Compound, Space group, System, Functional, Result, lab value
BaPd4Ga6, P-6m2, -, DFT (r2SCAN), 11 component of the elastic stiffness tensor in Voigt notation 145 GPa; 12 component of the elastic stiffness tensor in Voigt notation 74.4 GPa; 13 component of the elastic stiffness tensor in Voigt notation 82.1 GPa; 33 component of the elastic stiffness tensor in Voigt notation 149 GPa; 44 component of the elastic stiffness tensor in Voigt notation 40.4 GPa, -
ZnFeSnO4 (zinc iron tin oxide), No. 91, -, r2SCAN+U, 11 component of the elastic stiffness tensor in Voigt notation 246 GPa; 12 component of the elastic stiffness tensor in Voigt notation 101 GPa; 13 component of the elastic stiffness tensor in Voigt notation 143 GPa; 33 component of the elastic stiffness tensor in Voigt notation 170 GPa; 44 component of the elastic stiffness tensor in Voigt notation 73.1 GPa; 66 component of the elastic stiffness tensor in Voigt notation 35.3 GPa, -
MnNiIr2 intermetallic, No. 123, -, r2SCAN + SOC, magnetocrystalline anisotropy constant -16.2 MJ/m³; spin-only saturation magnetization μ₀M_s 0.73 T, -
claudetite II (As2O3), P21/c, electrons, r2SCAN + SOC, highest power factor normalised by the relaxation time at room temperature 12 ×10¹⁰ W/(m K² s); highest power factor normalised by the relaxation time at 600 K 28 ×10¹⁰ W/(m K² s); highest power factor normalised by the relaxation time at 900 K 39 ×10¹⁰ W/(m K² s), -
high-pressure clinoenstatite (magnesium metasilicate), No. 15, "point defect Co(Mg), site 4e at 0 0.1 0.25", r2SCAN with HSE06 band edges, "zero-phonon line for hole capture in charge state -1 5.59 eV; Franck-Condon shift dFC for capture of a hole by a center of charge -1 1.03 eV; avg. phonon energy (h⁺ capture at q = -1) 86 meV; S (Huang–Rhys, lower bound) for h⁺ capture at q = -1 12.0; classical barrier for nonradiative hole capture in charge state -1 5.02 eV; emission peak energy for radiative hole capture in charge state -1 4.55 eV", -
Fe13Co3 intermetallic, No. 123, -, "r2SCAN, at 300 K with vibrations", phonon-corrected volume V at room temperature from the r2SCAN meta-GGA 11.64 Å³ per atom, -
In3Al2GaP6 (indium aluminum gallium phosphide), No. 8, -, r2SCAN+rVV10, V/N 22.8 Å³ per atom, -
NaPmCr2O8, I-4m2, -, DFT (r2SCAN), "number of electrons in occupied 5d states per Pm atom 1.1; promethium 5d band centre (filled states only, valence band top at zero) -2.71 eV; number of electrons in occupied 3d states per Cr atom 3.9; chromium 3d band centre (filled states only, valence band top at zero) -3.60 eV; number of electrons in occupied 2p states per O atom 4.7; oxygen 2p band centre (filled states only, valence band top at zero) -1.97 eV", -
C16H15NO4, No. 2, -, r2SCAN+rVV10, E_form -0.24 eV per atom, -
TaTc intermetallic, No. 221, -, DFT (r2SCAN), bulk elastic modulus 274 GPa, -
Cu3Na2Ge4O12, No. 2, at 300 K, DFT (r2SCAN), phonon frequency below which 50% of the heat is carried 50 1/cm; phonon frequency below which 90% of the heat is carried 201 1/cm, -
(111)-oriented orthorhombic chromium monoboride surface, -, no spin, DFT (PBEsol), vacuum work function 5.14 eV, CrB (Cmcm): work function = 3.03 eV (298 K)
Pd3Cu4Ag intermetallic, No. 139, -, DFT (r2SCAN), E_form -0.10 eV per atom, -
VCoSi contact on GaP(100), -, -, DFT (r2SCAN), interfacial energy per unit area (γ_int) 1.33 J/m², -
La2CuS4, P21/m, -, DFT (r2SCAN), imaginary part of the dielectric constant due to interband transitions at 0.5 eV 0.00; imaginary part of the dielectric constant due to interband transitions at 0.75 eV 0.01; imaginary part of the dielectric constant due to interband transitions at 1 eV 0.18; imaginary part of the dielectric constant due to interband transitions at 1.25 eV 0.69; imaginary part of the dielectric constant due to interband transitions at 1.5 eV 1.0; imaginary part of the dielectric constant due to interband transitions at 2 eV 1.5, -
Hf6AlSn2 intermetallic, No. 189, -, DFT (r2SCAN), imaginary part of the dielectric constant due to interband transitions at 3 eV 11; imaginary part of the dielectric constant due to interband transitions at 5 eV 9.3, -